crystal, space group, system, theory, result
triclinic Ba2Co(AsO4)2, "P-1, triclinic", -, r2SCAN+U, shear modulus 25.7 GPa; Young's modulus 67.2 GPa; Poisson ratio 0.31; density 4.74 g/cm³; hydrostatic bulk modulus 55.0 GPa; universal anisotropy index 1.2
tetragonal Sc5CoGa4, "P4/mmm, tetragonal", -, r2SCAN meta-GGA, volume 18.1 Å³/atom
orthorhombic K3Gd(BO3)2, "Pnnm, orthorhombic", -, r2SCAN meta-GGA, magnetisation 0.45 T
tetragonal EuBi2O4I(102) surface, "P4/mmm, tetragonal", "outermost layer O, subsurface O and EuBi2I", r2SCAN meta-GGA, filled surface states above valence top 0.56 eV; tensile surface stress averaged over directions 0.6 N/m